Computed values

## Ba$_{3}$Mn$_{2}$PtO$_{9}$ (R-3m, #166), (10-11)-oriented surface, terminated by a half layer of BaO, with Ba beneath, from the bulk band edges
HSE results
surface EA: 1.85 eV

## ZnRhF$_{5}$ (C2/c, #15), (1 1 -1)-oriented surface, terminated by a half layer of Rh, with F beneath, from the bulk band edges
HSE results
surface EA: 5.21 eV

## ordered Mg$_{0.5}$Zn$_{0.5}$Se (Pmc2$_{1}$, #26), (0 1 0)-oriented surface, 7.1 Å film
r2SCAN+D3(BJ)+SOC results
surface EA: 3.29 eV

## ordered Hg$_{0.2}$Zn$_{0.8}$S$_{0.2}$Te$_{0.8}$ (R3m, #160), (11-20)-oriented surface, 6.4 Å film
HSE results
surface EA: 3.47 eV

## ordered AgInSe$_{0.5}$S$_{1.5}$ (C2, #5), (2 0 -1)-oriented surface, S-terminated, with In beneath, from the bulk band edges
HSE results
surface EA: 4.96 eV

## Ca2HfSnN4 (P2/m), (111) surface, ending in 2 N over Ca2HfSn, from the bulk band edges
HSE results
surface EA: 1.90 eV

## Ca$_{3}$SeS$_{2}$ (P-3m1, #164), (10-10)-oriented surface, terminated by Ca (out of CaS), with S (out of CaS) and CaSe beneath, from the bulk band edges
r²SCAN results
surface EA: 0.47 eV

## MgMn$_{2}$O$_{4}$ (Cm, #8), (1 1 -1)-oriented surface, terminated by a half layer of Mg, with 2 O beneath, from the bulk band edges
HSE results
surface EA: 3.29 eV

## GaO (Immm, #71), (0 1 0)-oriented surface, 4.0 Å film
SCAN+rVV10 results
surface EA: 2.96 eV

## Ag2Ga2Te3S (C2), (001) surface, ending in Ag over Te, from the bulk band edges
r2SCAN+rVV10 results
surface EA: 4.20 eV

## Sr$_{2}$TaMoO$_{6}$ (I4/m, #87), (1 1 0)-oriented surface, O-terminated, with TaMoO$_{2}$ beneath, from the bulk band edges
r2SCAN+U results
surface EA: 2.00 eV

## HfNBr (Pmmn), (001) surface, ending in Br over Hf, from the bulk band edges
HSE results
surface EA: 3.59 eV

## α-CsCl (Pm-3m, #221), (3 2 1)-oriented surface, CsCl-terminated, with CsCl beneath, from the bulk band edges
HSE results
surface EA: -0.01 eV

## AgAlTeS (I2$_{1}$2$_{1}$2$_{1}$, #24), (1 1 0)-oriented surface, AgAlTe$_{2}$-terminated, with S beneath, from the bulk band edges
r2SCAN+rVV10 results
surface EA: 4.22 eV

## Ga$_{2}$AlSb$_{3}$ (I-4m2, #119), (1 0 0)-oriented surface, Ga$_{2}$AlSb$_{3}$-terminated, with Ga$_{2}$AlSb$_{3}$ beneath, from the bulk band edges
HSE results
surface EA: 3.75 eV

## LiNO$_{3}$ (R-3c, #167), (10-14)-oriented surface, O-terminated, with LiNO beneath, from the bulk band edges
r²SCAN results
surface EA: 3.95 eV

## Bi$_{2}$ZnF$_{12}$ (P-1, #2), (0 0 1)-oriented surface, F-terminated, with F and F beneath, from the bulk band edges
HSE results
surface EA: 7.87 eV

## Sb$_{2}$Te$_{3}$ (P-3m1, #164), (0001)-oriented surface, Te-terminated, with Sb beneath, from the bulk band edges
HSE results
surface EA: 4.19 eV

## Cu$_{2}$BeGeS$_{4}$ (I-42m, #121), (1 0 1)-oriented surface, terminated by a half layer of Be, with S beneath, from the bulk band edges
r²SCAN results
surface EA: 4.85 eV

## BaCdOS, (11-20)-oriented film, about 8 Å thick (on the ordered crystal's own axes)
SG4 results
EA: 2.29 eV

## alpha-CaSiN$_{2}$, (0 0 1)-oriented surface, N-terminated, with CaSi, N, N, CaSi, N, N and CaSi beneath, from the bulk band edges
HSE results
surface EA: 0.41 eV

## HfTeSe$_{4}$ (P2/m, #10), two-dimensional crystal, 3 layers
r2SCAN+D3(BJ) results
surface EA: 4.63 eV

## TiMo$_{2}$S$_{5}$Se (Cm, #8), two-dimensional crystal, 1 layer
HISS results
remark: doubtful: this k-mesh is coarse for a metal
surface EA: 5.85 eV

## CsCNSe (Pnma, #62), (1 0 0)-oriented surface, 12.1 Å film
HSEsol results
surface EA: 1.36 eV

## ordered Mg$_{0.25}$Hg$_{0.25}$Cd$_{0.5}$S (I-42m, #121), (1 0 1)-oriented surface, terminated by a half layer of Hg, with S beneath, from the bulk band edges
r2SCAN+rVV10 results
surface EA: 5.14 eV

## Ba$_{6}$Ni$_{5}$O$_{15}$ (R32, #155), (11-20)-oriented surface, terminated by 3 Ba, with 3 O beneath, from the bulk band edges
r2SCAN+U results
surface EA: 2.24 eV

## Zn(N3)2 (P21/c), (010) surface, ending in N over N, from the bulk band edges
r2SCAN+rVV10 results
surface EA: 3.50 eV

## Ba$_{2}$P$_{7}$Br (P2$_{1}$/m, #11), (0 1 0)-oriented surface, terminated by a half layer of P, with P, Ba$_{2}$P$_{3}$Br, P, 2 P and P beneath, from the bulk band edges
HSE results
surface EA: 2.98 eV

## CaGeO3 perovskite (Pnma), (100) surface, ending in 2 O over Ca, from the bulk band edges
HSE results
surface EA: 4.07 eV

## CdInPSe, (11-20) film, about 8 Å thick (on the ordered crystal's own axes), with As for the outermost P
GGA-PBEsol results
EA: 4.07 eV

## AgPdRhO4 (Imma), (110) surface, ending in Ag over 2 O, from the bulk band edges
r²SCAN results
surface EA: 4.42 eV

## Na$_{3}$H$_{2}$I (Immm, #71), (0 1 0)-oriented surface, 9.4 Å film
r²SCAN results
surface EA: 0.83 eV